Compound  Space group  Case  Functional  Electronic heat capacity coefficient γ [mJ/(mol K²)]
ScRh4In3  R-3m  strained +4.5% in shear between [1-100] and [0001]  PBEsol+DMFT  11.184